Computed values

PBEsol run on trigonal Mo₃RuCo₂Si₃ (space group P3m1) finished: unit cell volume (9 atoms) = 131.8 Å³
rSCAN run on ScAlGe (space group P-62m) finished: conventional cell volume (Z = 3) = 160.4 Å³
r²SCAN run on tetragonal ZrHS (space group P4/nmm) finished: volume of the conventional unit cell = 86.40 Å³, number of atoms in the cell = 6
r2SCAN+rVV10 run on Y2I3 (space group C2/m) finished: unit cell volume = 774.4 Å³, number of atoms in the cell = 20
PBEsol run on hexagonal ZrTi₅O₆ (space group P6̄2m) finished: volume of the conventional unit cell (12 atoms) = 124.9 Å³
r²SCAN run on RaHfO3 (space group Pm-3m) finished: conventional cell volume = 75.05 Å³, number of atoms in the cell = 5
RPBE run on TiO2 (space group P3221) finished: volume of the unit cell (9 atoms) = 185.2 Å³
r2SCAN+rVV10 run on orthorhombic RbPaF₆ (space group Cmme) finished: unit cell volume (Z = 4) = 590.1 Å³
r2SCAN+rVV10 run on hexagonal TlScSe₂ (space group P6₃/mmc) finished: unit cell volume = 204.6 Å³, number of atoms in the cell = 8
PBEsol run on orthorhombic CrTaSe₄ (space group Cmmm) finished: volume of the unit cell (Z = 2) = 258.1 Å³
PET-OMat-S (machine-learned potential) run on Sc10CuAu (space group I4/mmm) finished: volume of the conventional unit cell (24 atoms) = 546.3 Å³
r2SCAN+rVV10 run on LiSnBi3 (space group P21/m) finished: unit-cell volume = 291.8 Å³, number of formula units Z = 2
r²SCAN run on trigonal SrBi₂O₆ (space group P3̄1m) finished: volume of the unit cell = 144.3 Å³, number of atoms in the cell = 9
Stillinger-Weber (force field) run on monoclinic Cd₃Hg₃SeTe₅ (space group Cm) finished: unit-cell volume = 788.8 Å³, number of formula units Z = 2
r2SCAN+rVV10 run on monoclinic Na₂WO₄ (space group C2/c) finished: unit cell volume (Z = 4) = 349.7 Å³
r²SCAN run on epsilon-Ni₃N finished: cell volume V (Z = 2) = 76.79 Å³
r²SCAN run on mackinawite (FeS) (space group P4/nmm) finished: cell volume V = 77.96 Å³, number of atoms in the cell = 4, volume per atom = 19.49 Å³
AM05 run on cubic V₃Pd (space group Pm3̄m) finished: conventional cell volume (Z = 1) = 53.85 Å³, volume per atom = 13.46 Å³
HSE06 run on CaMg28PdCr2O32 (space group Fmm2) finished: volume of the conventional unit cell (256 atoms) = 2460 Å³
r²SCAN run on Mn2Fe5As4 (space group P4mm) finished: unit cell volume (Z = 1) = 167.9 Å³
r²SCAN run on Ti3PtN (space group R-3c) finished: unit cell volume (hexagonal axes) = 408.6 Å³, number of formula units Z = 6
rigid-ion Morse (force field) run on orthorhombic ZrSn₃O₈ (space group Immm) finished: unit cell volume (24 atoms) = 292.5 Å³, volume per atom = 12.19 Å³
r²SCAN run on monoclinic CdHg₄ZnSe₆ (space group Cm) finished: unit-cell volume = 675.9 Å³, number of formula units Z = 2
PBE run on orthorhombic ordered SnS₀.₅Se₀.₅ (space group Pmm2) finished: unit cell volume = 109.5 Å³, number of atoms in the cell = 4, volume per atom = 27.38 Å³